{"formula": "monoclinic Sc8Au6InSn", "sg": "C2/m", "xc": "DFT (PBEsol)", "volume of the conventional unit cell [Å³]": 627.3, "number of atoms in the cell": 32}
{"formula": "monoclinic Cr3AgO6", "sg": "C2/m", "xc": "PBE+U", "volume of the conventional unit cell [Å³]": 287.2, "number of atoms in the cell": 20}